Calculated properties

* La₄BiAsSb₂ (space group P2/m): r2SCAN+D3(BJ)-ATM+SOC unit cell volume (Z = 1) 270.2 Å³, volume per atom 33.77 Å³
* Tl2InBr3 (space group P-3m1): r2SCAN+rVV10 unit cell volume (Z = 1) 183.5 Å³
* RbCs₂As (space group Fm-3m): SevenNet-l3i5 (machine-learned potential) volume of the conventional unit cell 701.5 Å³, number of formula units Z 4
* MgHg₃S₄ (space group P-43m): MACE-MPA-0 (machine-learned potential) unit-cell volume (8 atoms) 208.9 Å³
* In₂Al₃GaP₆ (space group P1): GGA-PBEsol unit-cell volume (12 atoms) 262.4 Å³
* HfTiSi₂C₄ (space group P3m1): HSE volume of the unit cell 98.64 Å³, number of atoms in the cell 8
* Al₇Ge₁₃Si₄Te₈ (space group P3m1): optB86b-vdW cell volume (Z = 1) 887.7 Å³
* Cd₅Hg₂STe₆ (space group Cm): Stillinger-Weber (force field) cell volume V (Z = 2) 909.2 Å³
* ZnPdAu₆ (space group I4/mmm): r²SCAN cell volume (Z = 2) 267.8 Å³
* Li₂YLuS₄ (space group I-4m2): HSE unit cell volume 320.0 Å³, number of formula units Z 2, volume per atom 20.00 Å³
* GaB₂P₂Sb (space group P3m1): PET-MAD-S 1.6 (machine-learned potential) unit cell volume (6 atoms) 98.74 Å³
* TiVC (space group R-3m): GGA-PBEsol volume of the unit cell (hexagonal axes, Z = 6) 211.1 Å³